Mn2NbTe3 (P21/m)
functional: r²SCAN
magnetic transition temperature (MFA): 1580 K
paramagnetic Curie temperature θ_p: -1060 K
bandwidth of the spin-wave dispersion: 727 meV
maximum spin-wave velocity: 27 km s⁻¹
spin-wave velocity along the slowest direction: 5.1 km s⁻¹

ZrNi2P2 (P-3m1)
functional: r²SCAN
magnetic transition temperature (MFA): 99 K
paramagnetic Curie temperature θ_p: 70 K
bandwidth of the spin-wave dispersion: 270 meV

Li6MnBr8 (Fm-3m)
functional: r2SCAN+U
magnetic transition temperature (MFA): 2.2 K
paramagnetic Curie temperature θ_p: -6.7 K
bandwidth of the spin-wave dispersion: 0.46 meV
maximum spin-wave velocity: 0.38 km s⁻¹

La2CuTiS5 (Cmc21)
functional: r²SCAN
magnetic transition temperature (MFA): 117 K
paramagnetic Curie temperature θ_p: -124 K

LaCoZn2Ga (P4/mmm)
functional: r²SCAN
magnetic transition temperature (MFA): 100 K
paramagnetic Curie temperature θ_p: 100 K

BaVOF4 (Pca21)
functional: r2SCAN+U
magnetic transition temperature (MFA): 105 K
paramagnetic Curie temperature θ_p: 105 K
bandwidth of the spin-wave dispersion: 102 meV
magnon stiffness: 7.9 meV Å²
exchange stiffness: 0.03 pJ/m

SrMn3(P2O7)2 (P21/c)
functional: r2SCAN+U
magnetic transition temperature (MFA): 11 K
paramagnetic Curie temperature θ_p: -15 K

MnHC2O3 (P21/c)
functional: r²SCAN
magnetic transition temperature (MFA): 47 K
paramagnetic Curie temperature θ_p: -68 K
bandwidth of the spin-wave dispersion: 5.7 meV
maximum spin-wave velocity: 1.2 km s⁻¹

Ti4GeSe8 (R-3m)
functional: r²SCAN
magnetic transition temperature (MFA): 252 K
paramagnetic Curie temperature θ_p: 249 K
bandwidth of the spin-wave dispersion: 425 meV

Na2CoSe2 (Ibam)
functional: r²SCAN
magnetic transition temperature (MFA): 440 K
paramagnetic Curie temperature θ_p: -456 K
bandwidth of the spin-wave dispersion: 84 meV
maximum spin-wave velocity: 39 km s⁻¹

Zn4MnOS4 (Cm)
functional: r²SCAN
magnetic transition temperature (MFA): 320 K
paramagnetic Curie temperature θ_p: -350 K
bandwidth of the spin-wave dispersion: 32 meV
maximum spin-wave velocity: 18 km s⁻¹

CaV4O10 (Pmm2)
functional: r2SCAN+U
magnetic transition temperature (MFA): 92 K
paramagnetic Curie temperature θ_p: -97 K
bandwidth of the spin-wave dispersion: 40 meV
maximum spin-wave velocity: 13 km s⁻¹

C9H4FeN2O4 (P21/c)
functional: r2SCAN+rVV10
magnetic transition temperature (MFA): 17 K
paramagnetic Curie temperature θ_p: -15 K
bandwidth of the spin-wave dispersion: 2.4 meV
maximum spin-wave velocity: 1.1 km s⁻¹

K2Na4Fe2O5 (P42/mnm)
functional: r²SCAN
magnetic transition temperature (MFA): 494 K
paramagnetic Curie temperature θ_p: -490 K
bandwidth of the spin-wave dispersion: 41 meV

BaMn2O3 (Immm)
functional: r²SCAN
magnetic transition temperature (MFA): 393 K

BaV2P2 (I4/mmm)
functional: r²SCAN
magnetic transition temperature (MFA): 286 K
paramagnetic Curie temperature θ_p: -399 K
bandwidth of the spin-wave dispersion: 211 meV
spin-wave velocity along the slowest direction: 45 km s⁻¹

Bi4Cu3V2O14 (P-1)
functional: r²SCAN
magnetic transition temperature (MFA): 64 K
paramagnetic Curie temperature θ_p: -42 K
bandwidth of the spin-wave dispersion: 43 meV
maximum spin-wave velocity: 11 km s⁻¹

LiAgInF6 (P42nm)
functional: r²SCAN
magnetic transition temperature (MFA): 42 K
paramagnetic Curie temperature θ_p: -42 K
bandwidth of the spin-wave dispersion: 22 meV
maximum spin-wave velocity: 16 km s⁻¹

Zr2CrPt (P4/mmm)
functional: r²SCAN
magnetic transition temperature (MFA): 530 K
paramagnetic Curie temperature θ_p: 530 K

Ti2Mn (Cmcm)
functional: r²SCAN
remark: The state that began with all its spins parallel has moments of quite other sizes, and lies 60 meV per spin above this order in r2SCAN, which is far more than in the model. So its spins don't follow the model, and none of these values can be relied on
magnetic transition temperature (MFA): 265 K
paramagnetic Curie temperature θ_p: 227 K

Li2V6O13 (C2/m)
functional: r²SCAN
magnetic transition temperature (MFA): 416 K
paramagnetic Curie temperature θ_p: 384 K
bandwidth of the spin-wave dispersion: 328 meV

Ti3Ir2Au (P4/mmm)
functional: r²SCAN
magnetic transition temperature (MFA): 359 K
paramagnetic Curie temperature θ_p: 359 K
bandwidth of the spin-wave dispersion: 593 meV

Ca2Cu3O5 (Cmmm)
functional: r²SCAN
magnetic transition temperature (MFA): 462 K
paramagnetic Curie temperature θ_p: -306 K
bandwidth of the spin-wave dispersion: 533 meV
maximum spin-wave velocity: 200 km s⁻¹

ordered Hf0.5Ti0.5Nb (F-43m)
functional: r²SCAN
magnetic transition temperature (MFA): 750 K
paramagnetic Curie temperature θ_p: 561 K
bandwidth of the spin-wave dispersion: 295 meV

La3Mg3Co2 (C2/m)
functional: r²SCAN
magnetic transition temperature (MFA): 308 K
paramagnetic Curie temperature θ_p: 266 K

CuAs2O6 (C2/m)
functional: r2SCAN+U
magnetic transition temperature (MFA): 27 K
paramagnetic Curie temperature θ_p: -29 K
bandwidth of the spin-wave dispersion: 14 meV
maximum spin-wave velocity: 13 km s⁻¹
spin-wave velocity along the slowest direction: 0.54 km s⁻¹

Sr2NiO3F (I4mm)
functional: r²SCAN
magnetic transition temperature (MFA): 250 K
paramagnetic Curie temperature θ_p: 248 K